DFT results

Calculations on La2NiAs2 (P63/mmc) with r2SCAN meta-GGA yield a L* value of 70, a CIELAB red-green coordinate a* of 3, a yellowness (b*) of 10 and a CIELAB chroma of 10.
Calculations on Nb2B (I4/mcm) with r²SCAN, from the Fermi surface yield a mean free-carrier plasma frequency ωpl of 4.52 eV.
Calculations on Ag4P2S7 (C2/c) with r2SCAN meta-GGA yield a root-mean-square displacement of Ag along one axis at 298 K of 0.186 angstrom, a root-mean-square displacement of P along one axis at 298 K of 0.107 angstrom and a root-mean-square displacement of S along one axis at 298 K of 0.127 angstrom.
Experimentally, CoF2 (P42/mnm) has a density of 4.43 g/cm³. With r²SCAN+U, we obtain for CoF2 (Fm-3m) a distance to the convex hull of 36 meV/atom and a density of 5.21 g cm⁻³.
Calculations on Zn vacancy in alpha-ZnP2 (P43212) with r²SCAN with HSE06 band edges (remark: further charges may be stable) yield a number of unpaired electrons in the 0 charge state of 2, a number of unpaired electrons in the -1 charge state of 1 and a number of unpaired electrons in the -2 charge state of 0.00.
With r²SCAN with HSE06 band edges, we obtain for a vacant O site (Va_O) in orthorhombic perovskite BTO (Wyck. 4e, frac. coords [0.5, 0.24, 0.27]) (remark: further charges may be stable; By its imaginary polar vibration the perfect crystal would distort at 0 K, and these numbers are for the undistorted form) a (2+/+) CTL above the VBM of 3.54 eV and a (2+/+) CTL below the CBM of 0.20 eV.
With r²SCAN+rVV10, we obtain for Rb2MnP2S6 (P2_1/c) a vibrational Helmholtz free energy at 50 K of 41 meV/atom, a vibrational Helmholtz free energy at 100 K of 36 meV/atom, a vibrational Helmholtz free energy at 200 K of 15 meV/atom, a vibrational Helmholtz free energy at 298 K of -15 meV/atom, a vibrational Helmholtz free energy at 600 K of -147 meV/atom and a vibrational Helmholtz free energy at 1000 K of -380 meV/atom.
With r2SCAN meta-GGA, we obtain for CoNiPt2 (Pmmm) (1 + 1 superlattice) (remark: doubtful: it includes the strain energy of another functional's geometry) a formation energy of -0.14 eV per atom.